| formula | space group | theory | remark | result |
|---|---|---|---|---|
| Hg5TeSe4 | I-4m2 | DFT-r2SCAN | - | net magnetic moment 0.00 μB/formula unit |
| pyrite-type NiS2 | - | PBE+U | in its own antiferromagnetic order | magnetic moment per formula unit 0.00 μB |
| InVS2Se2 | P-6m2 | PBE+D3(BJ) | another spin order may be lower | total spin moment per formula unit 0.62 μB |
| TiO2 | R-3m | DFT-r2SCAN | - | total spin moment per formula unit 0.00 μB |